Calculated properties

| Compound | Space group | Method | Result |
|---|---|---|---|
| MgAgAu2 | Pmmn | r2SCAN | volume of the conventional unit cell 138.6 Å³; number of formula units Z 2 |
| NaTlBe2F6 | C2/c | r2SCAN | unit cell volume (Z = 4) 519.6 Å³ |
| Hf3SnSe5Te3 | P3m1 | r2SCAN+rVV10 | cell volume V 331.4 Å³; number of formula units Z 1 |
| LaFCl2 | R3m | r2SCAN+D3(BJ) | unit cell volume (hexagonal axes, Z = 3) 285.4 Å³; volume per atom 23.78 Å³ |
| AlIn2Ga3As6 | Cm | MACE-MPA-0 (machine-learned potential) | volume of the unit cell 613.8 Å³; number of formula units Z 2 |
| TiSiB | Pmmm | r2SCAN | cell volume V (Z = 4) 133.8 Å³ |
| intermetallic Li3Ga2 | R-3m | PET-MAD-S 1.6 (machine-learned potential) | cell volume V (hexagonal axes, Z = 3) 225.3 Å³ |
| AgAlSiTe4 | I-4 | PBEsol | cell volume 414.1 Å³; number of atoms in the cell 14 |